DFT results

PBEsol predicts that Zr3CO (R-3) has a volume of the unit cell (hexagonal axes, 30 atoms) of 435.8 Å³.
r2SCAN+rVV10 predicts that Au2 Ge1 S1 Se2 (Cmc21) has a volume of the unit cell (24 atoms) of 565.0 Å³.
r²SCAN predicts that Al1 Ga1 O5 Pt1 (P63mc) has a volume of the unit cell (Z = 2) of 173.3 Å³.
PBE predicts that La1 O4 Ta1 (P-4m2) has a volume of the unit cell of 76.74 Å³ and a number of formula units Z of 1.
PBEsol gives MoPt2Ag (P4/mmm) a volume of the unit cell (4 atoms) of 61.31 Å³.
PBE0+SOC predicts that ordered In0.125Al0.875As0.625Sb0.375 (R3m) has a volume of the unit cell (hexagonal axes, 48 atoms) of 1242 Å³ and a volume per atom of 25.87 Å³.
MACE-MPA-0 (machine-learned potential) gives C1 Ge7 (P-43m) a volume of the unit cell (8 atoms) of 159.3 Å³ and a volume per atom of 19.91 Å³.
WC predicts that dhcp Al has a volume of the unit cell (4 atoms) of 65.14 Å³.
r2SCAN+U gives Fe1 O8 Pt2 Ta1 (Immm) a volume of the unit cell of 265.2 Å³ and a number of formula units Z of 2.
r²SCAN gives Au3 Ca2 Ga1 (Pmm2) a volume of the unit cell of 133.6 Å³ and a number of atoms in the cell of 6.
r²SCAN predicts that Nb (Im-3m) has a volume of the unit cell (2 atoms) of 36.02 Å³ and a volume per atom of 18.01 Å³.
r²SCAN gives Cl6 K2 Rb1 Sc1 (R-3) a volume of the unit cell (hexagonal axes, 30 atoms) of 963.6 Å³.
MACE-MPA-0 (machine-learned potential) gives Ag2 Au4 Pd3 Sb3 (P3m1) a volume of the unit cell of 276.7 Å³ and a number of formula units Z of 1.
PET-OMAD-S (machine-learned potential) gives Au1 Mg2 Rh1 (Fm-3m) a volume of the unit cell of 249.4 Å³ and a number of atoms in the cell of 16.
r²SCAN predicts that Cs1 Ir1 S2 (P63/mmc) has a volume of the unit cell (8 atoms) of 179.7 Å³.
r²SCAN gives B4 Co1 Lu1 (Pbam) a volume of the unit cell of 216.2 Å³ and a number of atoms in the cell of 24.
r²SCAN predicts that YV2Ru3 (P4/mmm) has a volume of the unit cell (Z = 1) of 92.93 Å³ and a volume per atom of 15.49 Å³.
TM predicts that Mo1 Si6 Ta1 W1 (Fmm2) has a volume of the unit cell (Z = 4) of 490.5 Å³.
MACE-MPA-0 (machine-learned potential) gives Cu2 Sb3 (R-3c) a volume of the unit cell (hexagonal axes) of 665.3 Å³ and a number of formula units Z of 6.
r²SCAN predicts that Cr1 Hf1 N1 (P4/nmm) has a volume of the unit cell of 73.14 Å³ and a number of formula units Z of 2.
vdW-DF-cx predicts that Na2LiSb (F-43m) has a volume of the unit cell (Z = 4) of 375.5 Å³ and a volume per atom of 23.47 Å³.
r²SCAN gives Ba1 O4 Sn1 Sr1 (Cmcm) a volume of the unit cell (Z = 4) of 440.1 Å³.
CHGNet 0.3.0 (machine-learned potential) gives 2H-Au a volume of the unit cell of 36.28 Å³ and a number of atoms in the cell of 2.
PBEsol+D3(BJ) gives Cd5 Se1 Te4 (Imm2) a volume of the unit cell of 645.9 Å³, a number of formula units Z of 2 and a volume per atom of 32.30 Å³.